Computed values

compound, space group, case, measured, functional, remark, result
hexagonal WC, "P-6m2, #187", under biaxial strain of +1% in the (0001) plane, -, DFT (PBE), -, lowest optical phonon frequency at Γ (imaginary shown as negative) 563.1 cm^-1
LuNiOsH6, "R3m, #160", -, -, r2SCAN meta-GGA, -, mean atomic volume 9 Å^3/atom
W3ReC3, "P63mc, #186", -, -, r²SCAN+rVV10, -, ρ 16.63 g/cm3; E_coh per atom 8.16 eV per atom; electronic DOS g(E_F) 0.328 per eV per atom
U2Pt2AuSi, "Cmcm, #63", -, -, DFT (PBE), -, ρ 16.23 g/cm3; energy above the convex hull of competing phases 142 meV/atom; E_coh per atom 5.69 eV per atom; electronic DOS g(E_F) 1.69 per eV per atom
BaBeSi (10-11), "P63/mmc, #194", -, -, r²SCAN+rVV10, -, E_surf 0.9 J/m2
K2MgF4, I4/mmm, -, -, DFT (PBEsol), -, lowest optical phonon frequency at Γ (imaginary shown as negative) 110.7 cm^-1; directionally averaged lattice thermal conductivity κ_L at 300 K 3.129 W/m·K; 300 K lattice thermal conductivity (LTC) transverse to the c axis 3.720 W/m·K; c-axis lattice thermal conductivity at 300 K 1.948 W/m·K; direction-averaged lattice contribution to the thermal conductivity at 300 K with every element isotopically pure 3.150 W/m·K
SrSnSiO5, "C2/c, #15", -, -, "PBEsol, at 300 K with vibrations", -, atomic volume at 300 K with phonon contributions (PBEsol) 13.02 Å^3/atom
Cu, Fm-3m, +1.6% biaxial strain in the (001) plane, "unstrained Cu (Fm-3m): resistivity = 1.67 μΩ cm (293 K, bulk), electron–phonon coupling constant = 0.13 (tunnelling); unstrained Cu (fcc, Fm-3m): resistivity = 1.724 μΩ cm", DFT (PBEsol), -, phonon-limited in-plane resistivity ρ_ab at 300 K 1.706 micro-ohm cm; e-ph resistivity at 300 K (I ∥ c) 1.726 micro-ohm cm; total EPC strength λ 0.121; electron MFP at 300 K 39.51 nm
Li5Ni2NbO8, P2, -, -, r2SCAN meta-GGA, -, heat of formation -2.0 eV per atom
ScMnAl, "P4122, #91", -, -, r2SCAN meta-GGA, -, heat of formation -0.4 eV per atom
BaGdSb, "I4/mmm, #139", -, -, r2SCAN meta-GGA, -, magnetization M 2.8 Bohr magnetons per atom
SrCaCu2O4, I4/mmm, -1% biaxial strain in the (001) plane, -, DFT (PBE), doubtful, lattice strain perpendicular to the (001) planes 0.434 %
YCu2InP2, "P-3m1, #164", -, -, r2SCAN meta-GGA, -, ρ 5.81 g/cm3; E_coh per atom 4.14 eV per atom; electronic DOS g(E_F) 0.208 per eV per atom
LiH5TeO6, "P1, #1", -, -, r²SCAN+rVV10, -, ρ 3.65 g/cm3; energy above the convex hull of competing phases 14 meV/atom; E_coh per atom 3.77 eV per atom
hcp Hf, -, "+2% biaxial strain parallel to (0001), zero out-of-plane strain", -, DFT (PBE), -, density of electronic states g(E) within roughly 0.2 eV on either side of the Fermi level 0.776 states/eV per atom; average Fermi velocity 4.087 10⁵ m/s; E_strain 13.88 meV/atom; mean in-plane stress (negative in compression) 4.648 GPa
Yb2Zr3O8, "C2/m, #12", -, -, r2SCAN meta-GGA, -, ρ 6.76 g/cm3; energy above the convex hull of competing phases 52 meV/atom; E_coh per atom 6.93 eV per atom